PET-MAD-S 1.6+D3(BJ) (machine-learned potential) predicts that Ga2SeS (space group P63mc, No. 186) has a unit-cell volume of 182.8 Å³, a number of formula units Z of 2 and a volume per atom of 22.86 Å³.